Computed values

Q: What does HISS+SOC give for Mg2HgS2Se (space group R3m)?
A: The unit-cell volume (hexagonal axes) is 441.3 Å³, the number of atoms in the cell is 18 and the volume per atom is 24.52 Å³.

Task: estimate the r2SCAN meta-GGA result for SrBaTe4O12 (space group Amm2).
Answer: unit-cell volume (36 atoms) 518.8 Å³

Task: estimate the MACE-MPA-0 (machine-learned potential) result for sodium peroxide (space group P42/mmc).
Answer: unit-cell volume (4 atoms) 68.88 Å³

Q: What does r2SCAN meta-GGA give for manganese aluminum germanide (space group Imm2)?
A: The unit-cell volume is 85.26 Å³, the number of formula units Z is 2 and the volume per atom is 14.21 Å³.

Task: estimate the SCAN+rVV10 result for ScK2Cl5 (space group P4/mmm).
Answer: unit-cell volume (Z = 1) 239.1 Å³

Task: estimate the DFT (PBE) result for In3AlAs4 (space group P-43m).
Answer: unit-cell volume (8 atoms) 223.1 Å³

Q: What does PET-OMat-S (machine-learned potential) give for Au3Cu3Sn2 (space group P-6m2)?
A: The unit-cell volume is 139.8 Å³ and the number of formula units Z is 1.

Q: What does r2SCAN meta-GGA give for NbPt5Zn (space group P4/mmm)?
A: The unit-cell volume is 111.5 Å³ and the number of formula units Z is 1.